r2SCAN meta-GGA gives CuAuZn2 (P4/mmm) a shear modulus of 36.7 GPa, a Young's modulus of 101 GPa, a Poisson ratio of 0.37, a density of 11.5 g/cm³, a hydrostatic bulk modulus of 134 GPa and a universal anisotropy index of 2.6.